Simulation summary

Co2Te3S15 (R3) by DFT-PBE → unit cell volume (hexagonal axes, 60 atoms) 1701 Å³
ZnCdSi2O6 (R3) by DFT-PBEsol → conventional cell volume (hexagonal axes) 293.5 Å³, number of atoms in the cell 30
TaSmO4 (P2/c) by DFT-r2SCAN → unit-cell volume 154.4 Å³, number of atoms in the cell 12
Al2NP (P-6m2) by rev-vdW-DF2 → conventional cell volume (4 atoms) 81.41 Å³, volume per atom 20.35 Å³
PtOS (Cmmm) by DFT-PBE → volume of the unit cell (Z = 4) 177.4 Å³, volume per atom 14.78 Å³
Ga2Cd2AuAgTe6 (P1) by DFT-r2SCAN → volume of the conventional unit cell 384.6 Å³, number of formula units Z 1, volume per atom 32.05 Å³
Ni2ZrSc3 (P4/mmm) by DFT-r2SCAN → volume of the unit cell 109.8 Å³, number of formula units Z 1
C16H6S6 (C2/c) by rVV10 → unit-cell volume (112 atoms) 1406 Å³, volume per atom 12.55 Å³
Sc2N (I41/amd) by DFT-r2SCAN → cell volume (12 atoms) 191.6 Å³
InCl3 (C2/m) by PBE0 → volume of the unit cell (16 atoms) 500.8 Å³
NaBa2Cu3S5 (C2/m) by DFT-r2SCAN → unit cell volume (44 atoms) 939.0 Å³
GaP (Cmc21) by DFT-PBEsol → volume of the conventional unit cell 160.7 Å³, number of formula units Z 4, volume per atom 20.08 Å³